{"compound": "SrCa₂WO₆", "space_group": "#146", "system": "T = 600 K", "method": "DFT (r2SCAN)", "upper cut-off frequency enclosing 50% of the integrated spectral thermal conductivity κ(ω) [cm^-1]": 53, "upper cut-off frequency enclosing 90% of the integrated spectral thermal conductivity κ(ω) [cm^-1]": 133}
{"compound": "Rb₂TeSe₂", "space_group": "#36", "system": "T = 300 K", "method": "r2SCAN+rVV10", "upper cut-off frequency enclosing 50% of the integrated spectral thermal conductivity κ(ω) [cm^-1]": 30, "upper cut-off frequency enclosing 90% of the integrated spectral thermal conductivity κ(ω) [cm^-1]": 76}
{"compound": "CdAl₄P₄Se", "space_group": "#160", "system": "T = 600 K", "method": "DFT (r2SCAN)", "upper cut-off frequency enclosing 50% of the integrated spectral thermal conductivity κ(ω) [cm^-1]": 116, "upper cut-off frequency enclosing 90% of the integrated spectral thermal conductivity κ(ω) [cm^-1]": 251}
{"compound": "Ni₂GeSi", "space_group": "#11", "system": "T = 600 K", "method": "DFT (r2SCAN)", "upper cut-off frequency enclosing 50% of the integrated spectral thermal conductivity κ(ω) [cm^-1]": 75, "upper cut-off frequency enclosing 90% of the integrated spectral thermal conductivity κ(ω) [cm^-1]": 175}
{"compound": "Ni₃PdO₆", "space_group": "#146", "system": "T = 600 K", "method": "r2SCAN+U", "upper cut-off frequency enclosing 50% of the integrated spectral thermal conductivity κ(ω) [cm^-1]": 92, "upper cut-off frequency enclosing 90% of the integrated spectral thermal conductivity κ(ω) [cm^-1]": 179}
{"compound": "Ca₂Hf₇O₁₆", "space_group": "#148", "system": "T = 300 K", "method": "DFT (r2SCAN)", "upper cut-off frequency enclosing 50% of the integrated spectral thermal conductivity κ(ω) [cm^-1]": 57, "upper cut-off frequency enclosing 90% of the integrated spectral thermal conductivity κ(ω) [cm^-1]": 137}
{"compound": "MgCdSn₂P₄", "space_group": "#82", "system": "T = 300 K", "method": "r2SCAN+rVV10", "upper cut-off frequency enclosing 50% of the integrated spectral thermal conductivity κ(ω) [cm^-1]": 39, "upper cut-off frequency enclosing 90% of the integrated spectral thermal conductivity κ(ω) [cm^-1]": 77}
{"compound": "Sr₂Mg₂Sb₃", "space_group": "#12", "system": "T = 300 K", "method": "r2SCAN+rVV10", "upper cut-off frequency enclosing 50% of the integrated spectral thermal conductivity κ(ω) [cm^-1]": 45, "upper cut-off frequency enclosing 90% of the integrated spectral thermal conductivity κ(ω) [cm^-1]": 91}
{"compound": "TiRhSn", "space_group": "#8", "system": "T = 300 K", "method": "DFT (r2SCAN)", "upper cut-off frequency enclosing 50% of the integrated spectral thermal conductivity κ(ω) [cm^-1]": 59, "upper cut-off frequency enclosing 90% of the integrated spectral thermal conductivity κ(ω) [cm^-1]": 127}
{"compound": "manganese selenite (MnSeO₃)", "space_group": "#14", "system": "T = 300 K", "method": "r2SCAN+U", "upper cut-off frequency enclosing 50% of the integrated spectral thermal conductivity κ(ω) [cm^-1]": 32, "upper cut-off frequency enclosing 90% of the integrated spectral thermal conductivity κ(ω) [cm^-1]": 166}
{"compound": "Ni2Ge", "space_group": "Pnma", "system": "at 600 K", "method": "DFT (r2SCAN)", "upper cut-off frequency enclosing 50% of the integrated spectral thermal conductivity κ(ω) [cm^-1]": 66, "upper cut-off frequency enclosing 90% of the integrated spectral thermal conductivity κ(ω) [cm^-1]": 188}
{"compound": "Li₂PdP₂O₇", "space_group": "#74", "system": "T = 600 K", "method": "DFT (r2SCAN)", "upper cut-off frequency enclosing 50% of the integrated spectral thermal conductivity κ(ω) [cm^-1]": 57, "upper cut-off frequency enclosing 90% of the integrated spectral thermal conductivity κ(ω) [cm^-1]": 237}
{"compound": "BiSnSbO₆", "space_group": "#163", "system": "T = 300 K", "method": "DFT (r2SCAN)", "upper cut-off frequency enclosing 50% of the integrated spectral thermal conductivity κ(ω) [cm^-1]": 61, "upper cut-off frequency enclosing 90% of the integrated spectral thermal conductivity κ(ω) [cm^-1]": 286}
{"compound": "Y2GeO4(CO3)", "space_group": "P-1", "system": "at 600 K", "method": "DFT (r2SCAN)", "upper cut-off frequency enclosing 50% of the integrated spectral thermal conductivity κ(ω) [cm^-1]": 64, "upper cut-off frequency enclosing 90% of the integrated spectral thermal conductivity κ(ω) [cm^-1]": 236}
{"compound": "CuCo₂(AsO₄)₂", "space_group": "#2", "system": "T = 300 K", "method": "r2SCAN+U", "upper cut-off frequency enclosing 50% of the integrated spectral thermal conductivity κ(ω) [cm^-1]": 61, "upper cut-off frequency enclosing 90% of the integrated spectral thermal conductivity κ(ω) [cm^-1]": 157}
{"compound": "AgScSi₂O₆", "space_group": "#15", "system": "T = 600 K", "method": "DFT (r2SCAN)", "upper cut-off frequency enclosing 50% of the integrated spectral thermal conductivity κ(ω) [cm^-1]": 167, "upper cut-off frequency enclosing 90% of the integrated spectral thermal conductivity κ(ω) [cm^-1]": 647}